According to r2SCAN+U, at the ground state's structure, orthorhombic BaZn₂Si₂O₇ (space group No. 63) has an estimated depth of the Ce³⁺ 5d level below the conduction band edge of 0.08 eV.